[r2SCAN+rVV10] C9H14N2O2 (space group P21): effective hole mass parallel to b = 2.9 m_0, mh* (⊥ bc plane) = 6.9 m_0, hole eff. mass (c direction) = 32 m_0
[r2SCAN+rVV10] monoclinic Sb2Te3 (space group C2/m): hole mass 22° off the ab-plane normal = 0.16 m_0, effective hole mass parallel to b = 0.21 m_0, hole mass 11° off [10−1] = 0.94 m_0 [experiment: Sb2Te3 (R-3m): hole mass = 0.2 m_e (single crystal, in the basal plane, p-type, one type of hole, reflectivity)]
[r2SCAN+rVV10] hexagonal PbSe (space group P63/mmc): hole effective mass in the ab plane = 0.37 m_0, hole eff. mass (c direction) = 0.17 m_0 [experiment: PbSe (Fm-3m): hole mass = 0.34 m_e (300 K); PbSe (halite, Fm-3m): hole mass = 0.34 m_e]
[r2SCAN+rVV10] monoclinic C14H6AgN7O3 (space group Cm): hole effective mass at 7 degrees from the direction perpendicular to the bc plane = 0.84 m_0
[DFT (r2SCAN)] ErBi2O4Br (space group P4/mmm): hole effective mass in the ab plane = 1.1 m_0, hole eff. mass (c direction) = 0.85 m_0
[r2SCAN+U+rVV10] monoclinic CoF3O (space group C2/m): effective hole mass parallel to b = 4.7 m_0
[r2SCAN+U] Na3TiCl6 (space group P21/c): mh* (3° from a) = 5.4 m_0, effective hole mass parallel to b = 13 m_0
[r2SCAN+U] trigonal AcCrO6U (space group P-31c): hole effective mass in the ab plane = 3.3 m_0
[r2SCAN+U] monoclinic CrMgMn3O8 (space group C2/m): hole mass 27° off the ab-plane normal = 1.1 m_0, effective hole mass parallel to b = 2.2 m_0, hole mass 6° off [10−1] = 11 m_0
[r2SCAN+U] monoclinic F5PbW (space group C2/c): hole effective mass at 5 degrees from the direction perpendicular to the bc plane = 10 m_0
[r2SCAN+rVV10] triclinic C17H15BrN2O3 (space group P-1): mh* along [1−1−1] = 2.2 m_0, hole mass 16° off [11−1] = 49 m_0
[r2SCAN+rVV10] triclinic C15H14Cl2 (space group P-1): effective mass of holes at 11° to the b-axis = 6.5 m_0, hole mass 17° off [10−1] = 16 m_0
[DFT (r2SCAN)] Lu3AgO6 (space group P-1): effective mass of holes at 3° to the b-axis = 0.66 m_0, mh* (4° from a) = 6.2 m_0
[r2SCAN+rVV10] monoclinic Br6HgSn2 (space group C2/m): hole effective mass at 18 degrees from the direction perpendicular to the bc plane = 0.76 m_0, effective hole mass parallel to b = 0.92 m_0, effective mass of holes at 18° to the c-axis = 2.7 m_0
[r2SCAN+rVV10] monoclinic Ag2Cl5In (space group Cm): mh* (4° from a) = 1.2 m_0, effective hole mass parallel to b = 2.4 m_0, hole mass 4° off the ab-plane normal = 19 m_0
[r2SCAN+rVV10] monoclinic C11H16N2O4S (space group P21): effective hole mass parallel to b = 2.7 m_0, mh* (2° from a) = 15 m_0
[DFT (r2SCAN)] monoclinic Cu3F12K2Pd (space group C2): hole mass 21° off [101] = 16 m_0
[DFT (r2SCAN)] monoclinic ordered Rb0.5Na0.5Li3SiO4 (space group C2/m): hole eff. mass (c direction) = 4.1 m_0, effective hole mass parallel to b = 11 m_0, mh* (⊥ bc plane) = 20 m_0
[r2SCAN+rVV10] TlAgCa2Cl6 (space group R3): hole effective mass in the ab plane = 23 m_0, hole eff. mass (c direction) = 24 m_0
[r2SCAN+rVV10] TlNpBr6 (space group R-3): hole effective mass in the ab plane = 1.6 m_0, hole eff. mass (c direction) = 1.6 m_0
[r2SCAN+U+rVV10] Cr3TeI7 (space group P3m1): hole effective mass in the ab plane = 2.2 m_0, hole eff. mass (c direction) = 0.64 m_0
[r2SCAN+rVV10] YHBr2 (space group R3m): hole effective mass in the ab plane = 1.6 m_0, hole eff. mass (c direction) = 0.92 m_0
[DFT (r2SCAN)] RaSiN2 (space group Cmce): effective hole mass parallel to a = 0.66 m_0, hole eff. mass (c direction) = 3.1 m_0, effective hole mass parallel to b = 15 m_0
[DFT (r2SCAN)] orthorhombic BeO6Si2Zn (space group Ibam): effective hole mass parallel to a = 1.3 m_0, hole eff. mass (c direction) = 2.8 m_0, effective hole mass parallel to b = 4.1 m_0
[r2SCAN+U+rVV10] Mo2Br8Cl (space group C2/m): effective hole mass parallel to b = 1.1 m_0, effective hole mass parallel to a = 1.8 m_0
[r2SCAN+rVV10] monoclinic Cl4Cs2S2U (space group C2/m): hole mass 3° off [101] = 6.2 m_0, effective hole mass parallel to b = 19 m_0, effective mass of holes at 22° to the c-axis = 25 m_0
[r2SCAN+rVV10] monoclinic C6H10Cl2CuN14 (space group P21/c): hole eff. mass (c direction) = 0.74 m_0, effective hole mass parallel to b = 1.9 m_0
[DFT (r2SCAN)] monoclinic BiFMoO4 (space group C2/m): effective hole mass parallel to b = 1.2 m_0, hole mass 16° off [10−1] = 1.5 m_0, hole mass 3° off [101] = 2.2 m_0
[r2SCAN+rVV10] monoclinic Cl11IrLa6 (space group C2/m): hole eff. mass (c direction) = 1.8 m_0, mh* (⊥ bc plane) = 46 m_0
[DFT (r2SCAN)] triclinic Fr4O8P2Pd (space group P-1): effective mass of holes at 4° to the b-axis = 19 m_0
[DFT (r2SCAN)] HgCo(SCN)4 (space group I-4): hole effective mass in the ab plane = 4.7 m_0, hole eff. mass (c direction) = 5.7 m_0
[DFT (r2SCAN)] trigonal F6FrLiSn (space group P312): hole effective mass in the ab plane = 6.0 m_0, hole eff. mass (c direction) = 2.0 m_0